Calculations on tetragonal Y-Pd-Au compound YPd2Au (P4/mmm, tetragonal) with r2SCAN meta-GGA yield a wavelength (dip in reflectance) of 520 nm and a reflectance (dip in reflectance) of 51 %. With r2SCAN meta-GGA, we obtain for cubic Sr-Y-Ni compound SrY12Ni6 (Im-3, cubic) a wavelength (dip in reflectance) of 690 nm and a reflectance (dip in reflectance) of 54 %. Calculations on tetragonal samarium nickel silicide SmNi2Si2 (I4/mmm, tetragonal) with r2SCAN meta-GGA yield a wavelength (dip in reflectance) of 530 nm and a reflectance (dip in reflectance) of 33 %. Calculations on hexagonal Ba-Zn compound Ba3Zn5 (P6_3/mmc, hexagonal) with r2SCAN meta-GGA yield a wavelength (dip in reflectance) of 490 nm and a reflectance (dip in reflectance) of 36 %. With r2SCAN meta-GGA, we obtain for tetragonal Sc-Ir-In compound ScIrIn5 (P4/mmm, tetragonal) a wavelength (dip in reflectance) of 500 nm and a reflectance (dip in reflectance) of 50 %. Calculations on tetragonal Ca-Ru-Sn compound CaRu4Sn6 (I-42m, tetragonal) with r2SCAN meta-GGA yield a wavelength (dip in reflectance) of 670 nm and a reflectance (dip in reflectance) of 39 %. Calculations on YRh2Ga (Fm-3m) with r2SCAN meta-GGA yield a wavelength (dip in reflectance) of 570 nm and a reflectance (dip in reflectance) of 38 %. Calculations on orthorhombic barium silver scandium selenide BaAg2ScSe4 (I222, orthorhombic) with r²SCAN+rVV10 yield a wavelength (dip in reflectance) of 610 nm and a reflectance (dip in reflectance) of 15 %. With r2SCAN meta-GGA, we obtain for tetragonal Ag-Zn-Ga compound Ag5ZnGa (P4/mmm, tetragonal) a wavelength (dip in reflectance) of 400 nm and a reflectance (dip in reflectance) of 43 %. Calculations on trigonal strontium palladium germanide Sr2Pd6Ge (P-3m1, trigonal) with r2SCAN meta-GGA yield a wavelength (dip in reflectance) of 420 nm and a reflectance (dip in reflectance) of 45 %. With r2SCAN meta-GGA, we obtain for hexagonal magnesium palladium aluminum silicide Mg3PdAl3Si2 (P-62m, hexagonal) a wavelength (dip in reflectance) of 520 nm and a reflectance (dip in reflectance) of 52 %. With r2SCAN meta-GGA, we obtain for monoclinic tantalum niobium carbide Ta5NbC6 (C2/m, monoclinic) a wavelength (dip in reflectance) of 410 nm and a reflectance (dip in reflectance) of 28 %.